Al4BaSb2O12 (No. 87); r²SCAN; distance to the convex hull 0.0 meV atom⁻¹; cohesive energy per atom 5.67 eV atom⁻¹; theoretical density 5.27 g/cc; ΔH_f (incl. SOC) -2.740 eV atom⁻¹
FeMnTlCl6 (No. 149); HSE; maximum absolute local magnetic moment on Mn (atomic-sphere integration) 4.48 Bohr magnetons; maximum absolute local magnetic moment on Fe (atomic-sphere integration) 4.11 Bohr magnetons